{"compound": "CsPN2", "space_group": "Fd-3m", "method": "HSE", "calculated direct band gap [eV]": 4.301}
{"compound": "glassy NaSiO (atomic ratio Na:Si:O = 22.2:22.2:55.6)", "system": "vanadium replacing Si, mean over sites", "method": "r²SCAN", "remark": "the same calculation in HSE06 failed its lab check; a learned potential made the glass", "(+1/0) charge transition level above the VBM [eV]": 1.15, "(0/-1) charge transition level above the VBM [eV]": 3.05, "(-1/-2) charge transition level above the VBM [eV]": 4.34}
{"compound": "CoP2", "space_group": "P21/c", "method": "r2SCAN + spin-orbit coupling", "remark": "The undoped crystal's own electrons and holes change the coefficient by 10 μV/K or more up to 10¹⁹ per cm³ at 600 K and up to 10²⁰ at 900 K, and the second set's often at heavier doping and lower temperature too. Those values hang on the gap, and on giving electrons and holes the same relaxation time. r2SCAN usually makes a gap too narrow. HSE06 gives these bands a gap of 0.77 eV", "intrinsic Seebeck coefficient along the direction of highest electrical conductivity at room temperature [uV/K]": 287, "intrinsic Seebeck coefficient along the direction of highest electrical conductivity at 600 K [uV/K]": 49, "intrinsic Seebeck coefficient along the direction of highest electrical conductivity at 900 K [uV/K]": -48, "undoped Seebeck coefficient along the second-best conducting direction at room temperature [uV/K]": -71, "undoped Seebeck coefficient along the second-best conducting direction at 600 K [uV/K]": 96, "undoped Seebeck coefficient along the second-best conducting direction at 900 K [uV/K]": 128}
{"compound": "La3Cu3Au2", "space_group": "Cmcm", "method": "r²SCAN", "interband imaginary permittivity ε″ at 3 eV": 9.4, "interband imaginary permittivity ε″ at 5 eV": 5.0}
{"compound": "Y2CBr2", "space_group": "R-3m", "method": "r2SCAN+rVV10", "ω_max [1/cm]": 547, "highest zone-center longitudinal optical phonon frequency [1/cm]": 547, "mean phonon frequency [1/cm]": 196, "Debye characteristic temperature from the first moment of the phonon spectrum [K]": 376, "width of the largest phonon bandgap [1/cm]": 11, "vibrational zero-point energy [meV atom⁻¹]": 36.4}
{"compound": "A15 Zr3Sn", "space_group": "Pm-3n", "system": "(221) surface", "method": "r²SCAN", "E_surf [J m⁻²]": 1.61}
{"compound": "Li2CoCrO4", "space_group": "P2/m", "method": "r2SCAN+U", "energy above hull (E_hull) [meV atom⁻¹]": 11, "density [g/cm3]": 4.69}
{"compound": "CaZn2Ga3", "space_group": "P6/mmm", "method": "r²SCAN", "intraband plasma frequency [eV]": 7.58, "rms Fermi velocity ⟨v_F²⟩^(1/2) [×10⁵ m/s]": 11.5, "ρ0λ product [×10⁻¹⁶ Ω m²]": 10.2, "ωp,min [eV]": 7.57, "ħω_p (max) [eV]": 7.59, "ρλ along the most favorable axis [×10⁻¹⁶ Ω m²]": 10.2}
{"compound": "CaMgAgY", "space_group": "F-43m", "system": "+3.6% uniaxial strain along [110]", "method": "r²SCAN", "lowest optical-branch frequency at the BZ center (negative for an imaginary mode) [1/cm]": 55.33}
{"compound": "Na3CeCr2Se6", "space_group": "C2/m", "method": "r²SCAN", "principal component of the electric field gradient at the chromium site [×10²¹ V/m²]": -0.17, "Cr quadrupolar asymmetry parameter ηQ": 0.35, "magnitude of the Cr quadrupole coupling constant [MHz]": 0.616, "highest Cr NQR frequency [MHz]": 0.314}
{"compound": "Pt7Ge2Si2", "space_group": "P3m1", "method": "r2SCAN+rVV10", "DOS within ~0.4 eV of EF [states/eV per atom]": 0.338}
{"compound": "K3MgNp2O9", "space_group": "P3m1", "method": "r2SCAN+U", "calculated minimum vertical gap between the valence and conduction bands [eV]": 1.29, "calculated SOC-corrected band gap [eV]": 0.87}
{"compound": "Sc2TiO5", "space_group": "Cmcm", "system": "temperature: 300", "method": "r2SCAN+U+rVV10", "c-axis lattice thermal conductivity at room temperature from the Boltzmann transport equation with r2SCAN+U [W m-1 K-1]": 12.08, "increase in lattice thermal conductivity on full isotopic purification at room temperature (dispersion-corrected r2SCAN+U) [%]": 0.15}
{"compound": "ScRu2Ga", "space_group": "P4/mmm", "method": "r²SCAN", "reflectance at 450 nm [%]": 43, "reflectance at 550 nm [%]": 42, "reflectance at 633 nm [%]": 47, "reflectance at 650 nm [%]": 49}
{"compound": "BaPbTeSe", "space_group": "P4/mmm", "method": "r2SCAN+rVV10 shifted to the HSE06 gap", "calculated optical absorption onset relative to Eg [eV]": 0.30, "absorption threshold for vertical transitions at α = 10 μm⁻¹ [eV]": 2.05, "α_dir(589 nm) [per μm]": 15, "maximum theoretical PV efficiency for a 0.5-micrometer-thick absorber (direct absorption only) [%]": 22.8}
{"compound": "Ba2NiRhSi2", "space_group": "P-4m2", "method": "r2SCAN+rVV10", "enthalpy of formation [eV/atom]": -0.65}
{"compound": "Tl2AgBr2Cl2", "space_group": "Pmm2", "method": "r2SCAN+rVV10", "conduction-band effective mass [mₑ]": 2.90}
{"compound": "MnSiO3 clinopyroxene", "lab value": "MnSiO3 (rhodonite, P-1): formation enthalpy = -1319 kJ/mol (298.15 K)", "method": "r2SCAN+U", "enthalpy of formation [eV/atom]": -2.71}
{"compound": "Hf2N2S", "space_group": "Immm", "system": "interstitial S", "method": "r2SCAN with HSE06 band edges", "remark": "further charges may be stable", "(0/-2) charge transition level above the VBM [eV]": 1.98, "(0/-2) charge transition level below the CBM [eV]": 1.22}
{"compound": "Tl2PrSmS4", "space_group": "P2/m", "method": "r2SCAN+rVV10", "remark": "4f levels left out", "energy above hull (E_hull) [meV atom⁻¹]": 2, "density [g/cm3]": 6.26, "ΔEf with SOC [eV/atom]": -1.649}
{"compound": "Al3GaTe10", "space_group": "P1", "method": "rVV10", "remark": "doubtful: it relaxed to a cell whose proportions differ from the given one's by over 8%", "harmonic average of the effective mass of holes over crystal directions [mₑ]": 0.588, "GH [GPa]": 12.96, "modulus of elasticity (Hill average) [GPa]": 32.44, "highest phonon frequency at q = 0 for the cell used in the calculation [1/cm]": 343.4, "energy relative to the composition-weighted average of Al2Te5 and Ga2Te5 in their C2/m forms [meV atom⁻¹]": 0.455, "Poisson's ratio (Voigt–Reuss–Hill average)": 0.251}
{"compound": "NiIr5", "space_group": "Cm", "method": "r²SCAN", "bulk modulus B [GPa]": 336}
{"compound": "Cs2ZnF5", "space_group": "P4/mmm", "system": "+2% biaxial strain in the (001) plane, other dimensions held", "method": "r²SCAN", "strain energy per atom [meV atom⁻¹]": 2.370, "mean biaxial stress (tension positive) [GPa]": 0.819}
{"compound": "NpSnCl6", "space_group": "R-3", "method": "r2SCAN+U", "energy above hull (E_hull) [meV atom⁻¹]": 74, "density [g/cm3]": 3.90}
{"compound": "KTlUO4", "space_group": "I4mm", "method": "r²SCAN", "average net Bader charge per K atom [e]": 0.87, "average net Bader charge per Tl atom [e]": 0.76, "average net Bader charge per U atom [e]": 2.96, "average net Bader charge per O atom [e]": -1.15}
{"compound": "Ti2Zn2C", "space_group": "R-3m", "method": "r²SCAN", "calculated energy gap [eV]": 0.00}
{"compound": "CsRb2CdF6", "space_group": "P-1", "method": "r²SCAN", "site-resolved magnetic moment (Cd) [Bohr magnetons]": 0.19}
{"compound": "AmPt", "space_group": "Cmcm", "method": "r²SCAN", "DOS(EF) [per eV per atom]": 1.28}
{"compound": "Cu2SiTe3", "space_group": "Cc", "system": "N replacing Te (NTe), site 4a at 0.38 0.08 0.13", "method": "HSE", "(0/-1) charge transition level above the VBM [eV]": 0.03, "(0/-1) charge transition level below the CBM [eV]": 0.84}
{"compound": "MoTe0.5Se1.5", "space_group": "P6_3/mmc", "system": "configurationally random alloy", "method": "r2SCAN+rVV10", "energy of mixing [meV atom⁻¹]": 11.2, "mixing enthalpy interaction parameter [eV per shared site]": 0.089, "density [g/cm3]": 6.97, "excess volume relative to Vegard's law [%]": 1.1}
{"compound": "Sn3S2Se2Te2", "space_group": "P-3m1", "system": "P3m1 order with 17% unlike pairs", "method": "PET-OMat-S (machine-learned potential)", "remark": "doubtful: it includes the strain energy of another functional's geometry", "energy relative to the P3m1 ordering with 33% unlike pairs [meV atom⁻¹]": -0.605}
{"compound": "monolayer MoSi2N4 on CoSi2(110)", "method": "r2SCAN+rVV10", "unrelaxed separation energy per unit area [J m⁻²]": 0.343, "interfacial spacing [Å]": 3.46, "WF of the contact [eV]": 5.06, "shift of the vacuum level caused by the 2D overlayer [eV]": -0.407}